Simulation summary

[r2SCAN] Si, N-H pair (N_Si–Hᵢ): Eb (N_Si′ + Hᵢ• ⇌ (N_Si–Hᵢ)×, positive if bound) = 2.33 eV
[PBE0] monoclinic ZrO2 in P21/c, La on Zr's site next to Mg on Zr's site: Eb (La_Zr′ + Mg_Zr′′ ⇌ (La_Zr–Mg_Zr)′′′, positive if bound) = -0.11 eV
[r2SCAN] 2H-WSe₂ in P6₃/mmc, vacancy-H pair (V_Se–Hᵢ): Eb (V_Se× + Hᵢ• ⇌ (V_Se–Hᵢ)•, positive if bound) = 0.99 eV, Eb (V_Se′ + Hᵢ• ⇌ (V_Se–Hᵢ)×, positive if bound) = 1.68 eV, Eb (V_Se′ + Hᵢ× ⇌ (V_Se–Hᵢ)′, positive if bound) = 1.85 eV
[r2SCAN] GaN, In-vacancy pair (In_Ga–V_N): Eb (In_Ga× + V_N••• ⇌ (In_Ga–V_N)•••, positive if bound) = 0.10 eV, Eb (In_Ga× + V_N•• ⇌ (In_Ga–V_N)••, positive if bound) = 0.52 eV, Eb (In_Ga× + V_N• ⇌ (In_Ga–V_N)•, positive if bound) = 0.81 eV, Eb (In_Ga× + V_N× ⇌ (In_Ga–V_N)×, positive if bound) = 0.85 eV
[HSE06] InP, Be-vacancy pair (Be_In–V_In) (remark: Be_In–v_In can rearrange into a lower defect; v_In can rearrange into a lower defect): Eb (Be_In′ + V_In′′ ⇌ (Be_In–V_In)′′′, positive if bound) = -0.31 eV
[HSE06] alpha-quartz SiO₂ in P3₂21, F-Hf pair (F_O–Hf_Si): Eb (F_O• + Hf_Si× ⇌ (F_O–Hf_Si)•, positive if bound) = 0.95 eV, Eb (F_O′ + Hf_Si× ⇌ (F_O–Hf_Si)′, positive if bound) = 0.96 eV
[HSE06] cubic C in Fd-3m, S-H pair (S_C–Hᵢ): Eb (S_C• + Hᵢ× ⇌ (S_C–Hᵢ)•, positive if bound) = 3.11 eV, Eb (S_C× + Hᵢ× ⇌ (S_C–Hᵢ)×, positive if bound) = 2.84 eV, Eb (S_C× + Hᵢ′ ⇌ (S_C–Hᵢ)′, positive if bound) = 1.53 eV
[PBE0] AlN, Ca-vacancy pair (Ca_Al–V_Al) (remark: Ca_Al–v_Al(-4) may not be converged; Ca_Al–v_Al can rearrange into a lower defect; v_Al can rearrange into a lower defect): Eb (Ca_Al′ + V_Al′′′ ⇌ (Ca_Al–V_Al)′′′′, positive if bound) = -0.68 eV
[HSE06] zinc-blende GaAs in F-43m, Si on Ga's site next to Te on As's site: Eb (Si_Ga• + Te_As• ⇌ (Si_Ga–Te_As)••, positive if bound) = -0.49 eV, Eb (Si_Ga• + Te_As• + 2 e⁻ ⇌ (Si_Ga–Te_As)×, positive if bound) = -0.04 eV
[HSE06] 4H-SiC in P6₃mc, Al-Be pair (Al_Si–Be_Si): Eb (Fermi level at the valence band maximum, positive if bound) = 0.21 eV, Eb (Fermi level in the middle of the gap, positive if bound) = -0.83 eV, Eb (Fermi level at the conduction band minimum, positive if bound) = -0.95 eV, Eb (neutral pair from neutral constituents, positive if bound) = 0.21 eV
[r2SCAN] MgO, Ga-Ga pair (Ga_Mg–Ga_Mg): Eb (Ga_Mg• + Ga_Mg• ⇌ (Ga_Mg–Ga_Mg)••, positive if bound) = -0.43 eV, Eb (Ga_Mg′ + Ga_Mg• ⇌ (Ga_Mg–Ga_Mg)×, positive if bound) = 0.43 eV, Eb (Ga_Mg′ + Ga_Mg′ ⇌ (Ga_Mg–Ga_Mg)′′, positive if bound) = -0.12 eV
[r2SCAN] orthorhombic Si₂N₂O in Cmc2₁, F-N pair (F_O–N_O) (remark: F_O–N_O(-2) has rearranged away from the named sites): Eb (F_O′ + N_O′ ⇌ (F_O–N_O)′′, positive if bound) = -0.41 eV